| Crystal | Symmetry | Method | Result |
|---|---|---|---|
| RuRhP | F-43m, no. 216 | DFT-PBEsol | minimum optical phonon frequency ω_min at the Γ point (imaginary modes negative) 216.2 1/cm; coefficient of linear expansion at 300 K averaged over the three principal axes 6.986 ppm/K; Grüneisen coefficient at a temperature of 300 K 1.992; isobaric heat capacity at 300 K 69.60 J/(mol K); standard entropy at 298.15 K 81.96 J/(mol K) |
| CaZnGe2N4 | I-4 | DFT-r2SCAN | constant-volume heat capacity at 50 K 20.8 J/(mol K); constant-volume heat capacity at 100 K 58.4 J/(mol K); constant-volume heat capacity at 200 K 112.8 J/(mol K); constant-volume heat capacity at 298 K 144.8 J/(mol K); constant-volume heat capacity at 600 K 181.6 J/(mol K); constant-volume heat capacity at 1000 K 192.8 J/(mol K) |
| Co2Ni2Cu3 | R-3m, no. 166 | PBEsol+DMFT | electronic heat capacity coefficient 106.68 mJ/(mol K²) |
| MnRh2 | Pnma, no. 62 | DFT-r2SCAN | E above hull 18 meV/atom; cohesive energy of the solid 4.98 eV/atom; density of states at the Fermi level 0.98 per eV per atom; band-structure Sommerfeld coefficient γ_band 6.93 mJ/(mol K²); calculated density 10.53 g/cm^3 |
| TaNbNi14 | P4/mmm | DFT-r2SCAN | E above hull 33 meV/atom; cohesive energy of the solid 5.09 eV/atom; density of states at the Fermi level 0.75 per eV per atom; band-structure Sommerfeld coefficient γ_band 28.2 mJ/(mol K²); calculated density 10.06 g/cm^3; ΔHf (incl. SOC) -0.124 eV/atom |
| NdCdTl | P6_3/mmc, no. 194 | DFT-r2SCAN | E above hull 54 meV/atom; density of states at the Fermi level 0.50 per eV per atom; band-structure Sommerfeld coefficient γ_band 3.51 mJ/(mol K²); calculated density 9.51 g/cm^3; μ_net without 4f moments 0.28 μB per formula unit; ΔHf (incl. SOC) -0.456 eV/atom |
| TaNbSi | Fmmm, no. 69 | PBEsol+DMFT | electronic heat capacity coefficient 3.870 mJ/(mol K²) |
| Hf2SnNbSe8 | P3m1, no. 156 | PBEsol+DMFT | electronic heat capacity coefficient 9.54 mJ/(mol K²) |
| Y3Rh8Zn | R3m, no. 160 | DFT-r2SCAN | E above hull 62 meV/atom; cohesive energy of the solid 5.38 eV/atom; density of states at the Fermi level 0.66 per eV per atom; band-structure Sommerfeld coefficient γ_band 18.8 mJ/(mol K²); calculated density 9.39 g/cm^3 |
| SrAgGe | Imm2, no. 44 | DFT-r2SCAN | E above hull 4 meV/atom; cohesive energy of the solid 3.35 eV/atom; density of states at the Fermi level 0.30 per eV per atom; band-structure Sommerfeld coefficient γ_band 2.10 mJ/(mol K²); calculated density 6.21 g/cm^3 |
| Cu4SnP10 | R3m, no. 160 | r2SCAN, harmonic | high-to-low edge ratio of the lowest-lying vibrational band gap at the r2SCAN level (1 if no gap opens) 1.04; zero-point energy (r2SCAN) 49.7 meV/atom; r2SCAN vibrational entropy at 298 K 384 J/(mol K) |
| TiZrCN | R3m, no. 160 | PBEsol+DMFT | electronic heat capacity coefficient 3.172 mJ/(mol K²) |